{"compound": "IrAl8", "space_group": "I4/mmm", "method": "LDA", "DOS near EF (about ±0.2 eV) [states/eV per atom]": 0.442}